Computed values

Nb₂GeB₂ (P6₃/mmc); anisotropic Eliashberg theory in r2SCAN; Tc (anisotropic Eliashberg, r2SCAN): 0.4 K